When KAuMoO4 in C2/c is calculated with r2SCAN, of the electrons alone, at long wavelengths, the refractive index anisotropy (Δn) is 0.246 and the RI is 1.863.